crystal & symmetry & theory & remark & result \\
\hline
Fe$_{4}$IrRhSi$_{2}$ & P$\bar{4}$m2 & vdW-DF2 & another spin order may be lower & net magnetic moment 9.67 μB per formula unit \\
copper manganese tin sulfide (Cu$_{2}$MnSnS$_{4}$) & Aem2 & HSE06 hybrid DFT & another spin order may be lower & net magnetic moment 4.95 μB/formula unit \\
Mn$_{5}$GaSe$_{8}$ & F$\bar{4}$3m & r2SCAN meta-GGA & - & magnetic moment 11.99 μB per formula unit \\
BiAsS$_{4}$ & P4/n & HSE06+D3 & - & magnetic moment per formula unit 0.00 μB \\
ZnMoCl$_{4}$ & C2/c & r2SCAN+U+rVV10 & - & net magnetic moment 0.00 μB/formula unit \\
Na$_{2}$BeSi$_{3}$ & Pmma & r2SCAN+rVV10 & - & total spin moment per formula unit 0.00 μB \\
mercurous molybdate (Hg$_{2}$MoO$_{4}$) & P2/c & r2SCAN+rVV10 & - & magnetic moment 0.00 μB per formula unit \\
NiCu & P$\bar{6}$m2 & DFT (PBE) & - & total spin moment 0.17 μB per formula unit \\
FeCo$_{3}$Ni$_{4}$ & Immm & DFT (PBEsol) & another spin order may be lower & magnetic moment per formula unit 9.91 μB \\
NiSn & P6$_{3}$/mmc & DFT (PBE) & - & total spin moment 0.00 μB/formula unit \\
Mg4Pt3H5 & I4mm & r2SCAN meta-GGA & - & total magnetic moment per formula unit 0.00 μB \\
Na$_{2}$ThN$_{2}$ & P$\bar{3}$m1 & r2SCAN meta-GGA & - & total magnetic moment per formula unit 0.00 μB \\
Ni$_{5}$Co$_{2}$Pt$_{4}$ & Cm & r2SCAN meta-GGA & another spin order may be lower & magnetic moment 9.57 μB/formula unit \\
TiIn$_{3}$O$_{6}$ & R3 & r2SCAN+rVV10 & another spin order may be lower & net moment 0.66 μB/formula unit \\
Li2FeAs2O7 & P-1 & PBE+U & another spin order may be lower & magnetic moment 4.00 μB/formula unit \\
ZnMnNiO$_{4}$ & Imma & DFT (PBEsol) & - & magnetic moment 1.01 μB/formula unit \\